[HSE06] monoclinic ZrO2, V_O–La_Zr complex: association energy ((La_Zr–V_O)^{2+} from La_Zr^{0} + V_O^{2+}, isolated defects minus complex) = 0.56 eV, association energy ((La_Zr–V_O)^{+} from La_Zr^{-} + V_O^{2+}, isolated defects minus complex) = 1.05 eV, association energy ((La_Zr–V_O)^{0} from La_Zr^{-} + V_O^{+}, isolated defects minus complex) = 0.77 eV, association energy ((La_Zr–V_O)^{-} from La_Zr^{-} + V_O^{0}, isolated defects minus complex) = 0.28 eV, association energy ((La_Zr–V_O)^{2-} from La_Zr^{-} + V_O^{-}, isolated defects minus complex) = 0.13 eV
[r2SCAN] Ti3Nb2B6 (space group Cmmm, no. 65): E_f = -0.94 eV/atom
[r2SCAN] Mg2MnSc2S6 (space group C2/m, no. 12): stiffness coefficient c44 = 38.2 GPa, stiffness coefficient c55 = 45.9 GPa, stiffness coefficient c66 = 43.9 GPa, stiffness coefficient c15 = -4.0 GPa, stiffness coefficient c25 = -1.3 GPa, stiffness coefficient c35 = -0.7 GPa
[PBEsol] YAlN2 (space group P3m1): E_f = -1.33 eV/atom
[r2SCAN+rVV10] La4Sb2PN2 (space group C2/m): ⟨q_Bader⟩(La) = 1.73 e, ⟨q_Bader⟩(Sb) = -0.95 e, ⟨q_Bader⟩(P) = -1.71 e, ⟨q_Bader⟩(N) = -1.65 e
[r2SCAN+rVV10 with HSE06 band edges] I-4 ZnGa2Se4(001) on P42/nmc HfO2(001): valence band lineup (film measured from the substrate) = 3.23 eV, conduction band lineup (film measured from the substrate) = -0.648 eV
[PBEsol] zinc-blende BP (space group F-43m), +3% shear strain between [110] and [001]: lowest optical-branch frequency at the BZ center (negative for an imaginary mode) = 794.1 cm-1
[r2SCAN] CrTiN (space group P4/nmm, no. 129): unscreened plasma energy of the conduction electrons = 4.23 eV, lowest bare plasma energy over all polarisations = 0.78 eV, energy of the lowest-lying plasmon = 12.28 eV, total solar absorptance of an opaque surface = 45 %, daylight transmittance of a 10 nm film = 21 %, hyperbolic bandwidth = 0.31 eV
[r2SCAN] CaLa2ZrO6 (space group R-3, no. 148): Pugh's ratio B/G = 1.80, compressional wave velocity = 5.65 km s⁻¹, transverse acoustic velocity = 3.19 km s⁻¹, mean acoustic wave velocity = 3.55 km s⁻¹, θ_Debye = 429 K, minimum lattice thermal conductivity = 1.1 W/(m K)
[HSE06] Mg4Ni3Ga2O10 (space group C2, no. 5): volume = 9.6 Å^3/atom
[r2SCAN] VReSi4 (space group Cmmm, no. 65), (001) surface: surface energy σ = 2.11 J/m^2
[r2SCAN] SrMg4Ga2 (space group Cmmm, no. 65): shortest Ga–Ga distance = 2.52 angstrom, nearest-neighbour Mg–Ga distance = 2.79 angstrom, nearest-neighbour Sr–Ga distance = 3.46 angstrom
[r2SCAN] YGaIrO6 (space group P-31c, no. 163): volume = 12.1 Å^3/atom
[r2SCAN+rVV10] C11H16N2O3 (space group P-1): me* (10° from [10−1]) = 5.8 m_e, me* (22° from [1−10]) = 14 m_e
[r2SCAN+U] Na2NiV2O4F6·2H2O (space group P21/c, no. 14): Na a-axis RMS displacement at 298 K = 0.159 angstrom, root mean square displacement (RMSD) of Na along the crystallographic b axis at 298 K = 0.108 angstrom, root-mean-square displacement of sodium along the c axis at 298 K = 0.115 angstrom, Ni a-axis RMS displacement at 298 K = 0.086 angstrom, root mean square displacement (RMSD) of Ni along the crystallographic b axis at 298 K = 0.085 angstrom, root-mean-square displacement of nickel along the c axis at 298 K = 0.098 angstrom
[HSE06] Tl2Ag2Se3S (space group C2, no. 5): calculated min. direct gap = 0.15 eV, calculated Eg^SOC = 0.11 eV, calculated lowest direct energy gap with spin–orbit effects = 0.11 eV
[r2SCAN+rVV10] RbAgSb2 (space group Cmcm), no spin: volume = 30.7 Å^3/atom
[r2SCAN] Y3Mg2Au3In (space group Amm2, no. 38), (131) surface, MgAu-terminated, with Y beneath and, on the other side, terminated by 2 Au, with 2 Y beneath: γ_avg = 1.07 J/m^2, average of the principal surface stresses (mean of both faces, tension positive) = 0.8 N/m
[r2SCAN+rVV10] Cd5SeS4 (space group R3m, no. 160): root-mean-square displacement of cadmium along the c axis at 298 K = 0.144 angstrom, u_rms of Cd perpendicular to c at 298 K = 0.143 angstrom, root-mean-square displacement of selenium along the c axis at 298 K = 0.132 angstrom, u_rms of Se perpendicular to c at 298 K = 0.139 angstrom, root-mean-square displacement of sulfur along the c axis at 298 K = 0.129 angstrom, u_rms of S perpendicular to c at 298 K = 0.125 angstrom
[r2SCAN] Nb4Co (space group I4/m, no. 87): electronic DOS in a window of about ±0.2 eV centered on the Fermi energy = 0.856 states/eV per atom
[HSE06] MgCdSSe (space group R3m, no. 160): calculated VBM–CBM gap = 2.33 eV
[r2SCAN+rVV10 shifted to the HSE06 gap] SrBi2S4 (space group R-3m, no. 166): RI at 589 nm (polarization ⊥ c) = 3.47, refractive index along the c axis at 589 nm = 3.14
[HSE06 + SOC] La3SbN2 (space group Pmmn), electrons: S at carrier concentration 1e+18 cm⁻³ and T = 300 K = -364 uV/K, S at carrier concentration 1e+19 cm⁻³ and T = 300 K = -180 uV/K, S at carrier concentration 1e+20 cm⁻³ and T = 300 K = -52 uV/K
[r2SCAN] Mg2AuIn8 (space group P4/mmm): R at λ = 450 nm = 88 %, R at λ = 550 nm = 87 %, R at λ = 633 nm = 87 %, R at λ = 650 nm = 87 %